| crystal | symmetry | system | theory | remark | result |
|---|---|---|---|---|---|
| Cu₃La₃Pd₂ | No. 63 | - | r2SCAN meta-GGA | - | ε″ (interband, 0.5 eV) 79; ε″ (interband, 0.75 eV) 44; ε″ (interband, 1 eV) 40; ε″ (interband, 1.25 eV) 31; ε″ (interband, 1.5 eV) 21; ε″ (interband, 2 eV) 11 |
| monoclinic Ba₂BiO₆Sb (311̄) | - | outermost layer O, subsurface O and O | r2SCAN meta-GGA | - | surface formation energy 0.72 J/m² |
| Be₂Te₃Zn (101) | No. 9 | outermost layer Te, subsurface ZnBe₂Te, from the bulk band edges | r2SCAN meta-GGA | - | surface IP 5.37 eV |
| BaF₄OTi | No. 5 | - | r2SCANh | - | enthalpy of formation -3.88 eV/atom |
| KS₂Sc | No. 166 | negative charge carriers (e⁻) | r2SCAN+SOC | - | peak τ-scaled power factor σS²/τ at 300 K 15 ×10¹⁰ W/(m K² s); peak τ-scaled power factor σS²/τ at 600 K 41 ×10¹⁰ W/(m K² s); peak τ-scaled power factor σS²/τ at 900 K 69 ×10¹⁰ W/(m K² s) |
| B₂BaO₆Pt | No. 148 | - | r2SCAN meta-GGA | - | enthalpy of formation -2.19 eV/atom |
| La₁₁O₂₄Y₅ (110) | No. 5 | outermost layer LaO₂, subsurface Y₂O₂, LaO₂ and LaO₃, from the bulk band edges | r2SCAN meta-GGA | - | conduction band minimum below the vacuum level 1.28 eV |
| Br₂Cl₂Pt | No. 10 | - | r2SCAN+D3(BJ) | doubtful | enthalpy of formation -0.58 eV/atom |
| Ag₅F₈K | No. 1 | - | r2SCAN meta-GGA | - | net magnetic moment μ 0.00 μB per atom |
| langasite-type strontium niobium gallium silicate | - | - | r2SCAN meta-GGA | - | rms vibrational amplitude of strontium along a single axis at T = 0 K 0.041 angstrom; rms vibrational amplitude of gallium along a single axis at T = 0 K 0.038 angstrom; rms vibrational amplitude of niobium along a single axis at T = 0 K 0.034 angstrom; rms vibrational amplitude of silicon along a single axis at T = 0 K 0.042 angstrom; rms vibrational amplitude of oxygen along a single axis at T = 0 K 0.059 angstrom |
| F₆MoSr | No. 149 | ε_biax = +1.6% in the (112̄0) plane | PET-OMat-S (machine-learned potential) | - | average volume per atom 18.0 A^3/atom |
| Ge₂S₂Se₄Te | No. 5 | -3% [010] uniaxial strain | rVV10 | - | average volume per atom 24.3 A^3/atom |
| Bi₂O₂Sr₅ (101) | No. 123 | outermost layer a half layer of Bi, subsurface Sr, from the bulk band edges | HSE06 hybrid DFT | - | surface IP 3.63 eV |
| O₄RhTa | No. 13 | - | r2SCAN meta-GGA | - | Ta–O nearest-neighbor distance 1.93 angstrom; Rh–O nearest-neighbor distance 2.01 angstrom |
| Ti2MoIr2CoAl2 | P-4m2 | - | PBEsol+SOC | - | net magnetic moment μ 0.04 μB per atom |
| Al₄CoGd | No. 51 | - | r2SCAN meta-GGA | - | enthalpy of formation -0.51 eV/atom |
| Li3GdSb2 | P-3m1 | at 300 K | r2SCAN meta-GGA | - | frequency ω at which the normalized cumulative κL of 100 nm grains reaches 50% 56 cm⁻¹; frequency ω at which the normalized cumulative κL of 100 nm grains reaches 90% 98 cm⁻¹ |
| barium manganese niobate | No. 164 | - | r2SCAN+U | - | mean αL (100 K) 6.3 10⁻⁶/K; mean αL (200 K) 8.8 10⁻⁶/K; mean αL (300 K) 9.9 10⁻⁶/K; mean αL (400 K) 10.4 10⁻⁶/K; mean αL (500 K) 10.7 10⁻⁶/K; mean αL (700 K) 11.0 10⁻⁶/K |
| BaIn₂Sn₄ | No. 65 | - | r2SCAN meta-GGA | - | ρλ product along the least favorable axis 39.5 ×10⁻¹⁶ Ω m² |
| O₇STe₂ | No. 31 | - | r2SCAN meta-GGA | - | NLO coefficient d_powder 5.26 pm/V; maximum SHG coefficient d for parallel pump and harmonic polarizations 9.07 pm/V; Miller δ 0.176 pm/V |
| CsPuGeSe4 | P-1 | - | r2SCAN+rVV10 | - | net magnetic moment μ 0.71 μB per atom |
| Nb₇Ta₄ | No. 2 | (001) in-plane biaxial strain of -1.5%, no out-of-plane cell relaxation | PET-MAD-S 1.6 (machine-learned potential) | - | strain-induced change in total energy 6.245 meV atom⁻¹; mean in-plane stress (negative in compression) -3.702 GPa |
| CoNiTiZn | No. 119 | Co-site Cu, 1 out of 8 | r2SCAN meta-GGA | - | D(E) averaged from about 0.4 eV below to about 0.4 eV above EF 0.598 states/eV per atom |
| O₆RbSbTi₂ | No. 15 | - | r2SCAN meta-GGA | - | magnitude of e²qQ/h at the Ti site 24.7 MHz; highest ν_NQR(Ti) 5.23 MHz; principal component of the electric field gradient at the antimony site -33.6 ×10²¹ V/m²; (Vxx − Vyy)/Vzz at the Sb site 0.16; magnitude of e²qQ/h at the Sb site 441 MHz; highest ν_NQR(Sb) 132 MHz |